Simulation summary

compound	symmetry	theory	remark	result
CH₈BeF₄LiNO	P2₁/c	r2SCAN+rVV10	-	cell volume 560.3 Å³; number of atoms in the cell 68; volume per atom 8.240 Å³
W2O2Cl5F	C2/m	r2SCAN+rVV10	-	cell volume (20 atoms) 451.5 Å³
Ga2AlP3	Cc	PET-OMat-S+D3(BJ) (machine-learned potential)	-	cell volume 484.8 Å³; number of atoms in the cell 24
AlB₃As₄	Imm2	GFN1-xTB (tight binding)	doubtful: it relaxed to a cell whose proportions differ from the given one's by over 8%	cell volume (Z = 2) 267.3 Å³
P	Amm2	r2SCAN+D4	-	cell volume 256.4 Å³; number of atoms in the cell 12
Bi₂Sb₂S₃Se₃	R3m	LDA	-	cell volume (hexagonal axes) 747.8 Å³; number of formula units Z 3
Ba₃Ti₃O₁₂B₂	P31m	r2SCAN	-	cell volume (Z = 1) 258.0 Å³
SnGeSi₆O₁₆	C2/m	PBEsol	-	cell volume 413.6 Å³; number of atoms in the cell 48
Zn₇Cd₈MoSi₁₆P₃₂	I4̄	r2SCAN	-	cell volume 2578 Å³; number of atoms in the cell 128
titanium ruthenium oxide Ti₃RuO₈	P2/m	r2SCAN+U	-	cell volume (Z = 1) 126.2 Å³
SnGeO₄	Immm	r2SCAN+rVV10	-	cell volume 510.0 Å³; number of formula units Z 8
Hg₃Te₂Se	Cc	r2SCAN	-	cell volume 801.8 Å³; number of atoms in the cell 24
Ti2TaNbRu8Al4	I4/mmm	PET-OMat-S (machine-learned potential)	-	cell volume 463.0 Å³; number of formula units Z 2
tungsten sulfide WS₃	P4/ncc	PBEsol	-	cell volume (16 atoms) 384.8 Å³; volume per atom 24.05 Å³
intermetallic Zr₂MoAu	Fm3̄m	EAM (force field)	-	cell volume 326.1 Å³; number of atoms in the cell 16
intermetallic SrRhHgGa₂	P4/mmm	SevenNet-0 (machine-learned potential)	-	cell volume (Z = 1) 126.3 Å³
intermetallic PdSn₂	Fm3̄m	PBEsol	-	cell volume (Z = 4) 267.6 Å³
rutile-type ZnF₂	-	r2SCAN	-	cell volume (6 atoms) 69.18 Å³; volume per atom 11.53 Å³
TbTeF	R3m	r2SCAN	-	cell volume (hexagonal axes, 9 atoms) 219.5 Å³; volume per atom 24.39 Å³
scandium nickel silicide ScNi₄Si	P6₃/mmc	r2SCAN	-	cell volume 151.9 Å³; number of atoms in the cell 12; volume per atom 12.66 Å³
intermetallic Co₃Ni₃Cu	Cm	r2SCAN	-	cell volume (Z = 2) 150.2 Å³; volume per atom 10.73 Å³
In₂Ni₄Ir₂BC	I4/mmm	PBEsol	-	cell volume 247.3 Å³; number of formula units Z 2; volume per atom 12.36 Å³
magnesium tin oxide Mg₂SnO₄	Pbam	PBEsol	-	cell volume 156.2 Å³; number of formula units Z 2
HfIrPdIn	F-43m	r2SCAN	-	cell volume 276.3 Å³; number of atoms in the cell 16